RPA, on RPBE's structures predicts that the orthorhombic Ga₅Zr₃(001) surface (No. 63) has a CO adsorption energy (RPA) of -1.40 eV.